First-principles data

TaFe3B2 (space group P6/mmm) by r²SCAN => density of states at the Fermi level 0.45 per eV per atom
Ca2N/6H-SiC(000-1) interface by r2SCAN with HSE06 band edges (remark: this method failed its lab check) => n-type Schottky barrier 2.68 eV, p-type Schottky barrier 0.23 eV
In2AsP (space group I-42d), (001) face, outermost layer half a plane of In, subsurface AsP by r2SCAN+rVV10 => isotropic surface stress f (tensile positive) 0.3 N/m
β-Si3N4 (space group P63/m), Hf on Si's site next to a vacancy of N by HSE (remark: some electrons of Hf_Si(-2) may be the host's own) => complex binding energy for Fermi level at the conduction band minimum (positive = bound) 0.72 eV
Th3AsN3 (space group R-3) by r2SCAN+SOC => spin splitting of the valence band 0.00 meV, valence-band linear Rashba/Dresselhaus spin-splitting coefficient 0.00 eV Å, SOC-induced conduction-band spin splitting 0.00 meV, conduction-band spin-splitting coefficient α 0.00 eV Å
27R-SiC (space group R3m), at 600 K by r²SCAN => phonon frequency at which cumulative κ_lat reaches 50% of the total 207 1/cm, phonon frequency at which cumulative κ_lat reaches 90% of the total 400 1/cm
Na3Ca3AlP4 (space group P63mc) by r²SCAN => √⟨u²⟩ per Cartesian component for Na at 0 K 0.074 Å, √⟨u²⟩ per Cartesian component for Ca at 0 K 0.055 Å, √⟨u²⟩ per Cartesian component for Al at 0 K 0.051 Å, √⟨u²⟩ per Cartesian component for P at 0 K 0.054 Å
La3Cu2Sn4 (space group C2/m) by r²SCAN => single-crystal elastic constant C44 45.6 GPa, single-crystal elastic constant C55 35.5 GPa, single-crystal elastic constant C66 43.0 GPa, single-crystal elastic constant C15 -14.9 GPa, single-crystal elastic constant C25 -3.1 GPa, single-crystal elastic constant C35 -12.9 GPa